Simulation summary

## Sr5Sb3O (I4/mcm)
r2SCAN+rVV10 results
volume per atom: 31.7 Å^3/atom